YCrO4F (C2/m), (001) facet, outermost layer O, subsurface Cr by DFT (r2SCAN) => surface energy γ 0.30 J/m²
SnSi3C2Ge2 (P3m1), (11-20) surface, 5.4 Å film by DFT (PBEsol) => surface energy γ 0.82 J/m²
ZnPbBiAs (R3m), (01-15) facet by RPBE (remark: perhaps lowered by a distortion) => surface energy γ 0.13 J/m²
Ag2SiTe2Se (Cmc21), (101) facet by DFT (r2SCAN) => surface energy γ 0.22 J/m²
MgZr4O9 (C2/m), (100) facet by DFT (r2SCAN) => surface energy γ 1.04 J/m²
NbFe4Si2 (P42/mnm), (210) surface by DFT (r2SCAN) => surface energy γ 2.15 J/m²
MgAg8In2 (C2/m), (100) facet, slab thickness = 7.2 Å by DFT-LDA (remark: doubtful: it includes the strain energy of another functional's geometry) => surface energy γ 1.09 J/m²
FePtCu (Imm2), (010) facet, slab thickness = 9.1 Å by DFT (PBEsol) => surface energy γ 2.37 J/m²
Cu3Sn (P63/mmc), (11-20) facet, slab thickness = 13.7 Å by r2SCAN+SOC (remark: doubtful: it includes the strain energy of another functional's geometry) => surface energy γ 1.11 J/m²
AgAl8 (I4/mmm), (100) surface, 12.8 Å film by TM (remark: doubtful: it includes the strain energy of another functional's geometry) => surface energy γ 1.38 J/m²
BiInTe (P-3m1), (10-10) facet by r2SCAN+rVV10 (remark: perhaps lowered by a distortion) => surface energy γ 0.54 J/m²
ScPb3 (Pm-3m), (111) facet by DFT (r2SCAN) => surface energy γ 0.31 J/m²
Zn2AuInO4 (R3m), (10-17) facet by DFT (r2SCAN) (remark: may be polar) => surface energy γ 1.07 J/m²
Ti3Sn7O20 (Cmmm), (110) facet by DFT (r2SCAN) => surface energy γ 1.27 J/m²
FeSbO4 (P-421m), (100) facet by DFT (r2SCAN) => surface energy γ 1.26 J/m²
Mg3VCoNi (F-43m), (331) facet by DFT (r2SCAN) => surface energy γ 1.61 J/m²